Computed values

amorphous O-Sn (33.3 at.% Sn, balance O), substitutional nitrogen impurity at the oxygen site, mean over sites by HSE06 (remark: this method failed its lab check; a learned potential made the glass) => U_eff = E(q+1) + E(q−1) − 2E(q) at q = 0 -0.23 eV
amorphous O-Ta (28.6 at.% Ta, balance O), substitutional palladium impurity at the tantalum site, mean over sites by HSE06 (remark: this method failed its lab check; a learned potential made the glass) => U_eff = E(q+1) + E(q−1) − 2E(q) at q = -2 0.29 eV, U_eff = E(q+1) + E(q−1) − 2E(q) at q = -3 1.77 eV